At the r2SCAN+U level, Sr2FeInO5 (Cmc21) shows a net spin moment of 0.00 μ_B/atom.
According to r2SCAN meta-GGA, Rh4Pt5Zn (P4/mmm) has a net spin moment of 0.00 μ_B/atom.
At the r2SCAN meta-GGA level, Y8CuZn2 (C2/m) shows a net spin moment of 0.07 μ_B/atom.
At the r2SCAN meta-GGA level, TiNbMn2 (Fm-3m) shows a net spin moment of 0.15 μ_B/atom.
According to optB86b-vdW, Ti2PTe2 (R-3m) has a net spin moment of 0.00 μ_B/atom.
According to r2SCAN+rVV10, (O2)Zn2F6 (P2/c) has a net spin moment of 0.00 μ_B/atom.
According to r2SCAN meta-GGA, Sc12Ni6Bi (R-3) has a net spin moment of 0.00 μ_B/atom.
At the r2SCAN+rVV10 level, C10H12CoN2O6S (C2/c) shows a net spin moment of 0.00 μ_B/atom.
At the r2SCAN+U level, NaCuRhF6 (P42nm) shows a net spin moment of 0.00 μ_B/atom.
At the r2SCAN meta-GGA level, Zr4CoNi3 (Pmm2) shows a net spin moment of 0.00 μ_B/atom.
At the vdW-DF-cx level, full-Heusler Co2FeSi shows a net spin moment of 1.34 μ_B/atom. In the lab, it shows a saturation moment per atom of 1.5 μB (L2_1, 5 K, bulk, prepared at 1000 C).
At the r2SCAN meta-GGA level, BaSr2Ca2 (P4/mbm) shows a net spin moment of 0.14 μ_B/atom.
At the r2SCAN meta-GGA level, Sr2TaNiS5 (P21) shows a net spin moment of 0.00 μ_B/atom.
According to r2SCAN meta-GGA, TiMnRuAl (F-43m) (up-up-down-down magnetic structure) has a net spin moment of 0.00 μ_B/atom.
According to r2SCAN meta-GGA, CsK4Ba (P-3m1) has a net spin moment of 0.00 μ_B/atom.
According to r2SCAN meta-GGA, Mn2Pt10AsP (I4/mmm) (FM spin arrangement) has a net spin moment of 0.68 μ_B/atom.